Simulation summary

When SnBiAgSe3 (C2/m, No. 12) is calculated with HSE06, the computed lowest direct bandgap is 0.77 eV.
We ran HSE06 on B14Se5 (Cm, No. 8) and found that its computed lowest direct bandgap is 3.11 eV.
When H2Si3O5 (Ama2, No. 40) is calculated with HSE06, the computed lowest direct bandgap is 8.23 eV.
When Cs2GeI4Br2 (I4/mmm) is calculated with HSE06, the computed lowest direct bandgap is 0.29 eV.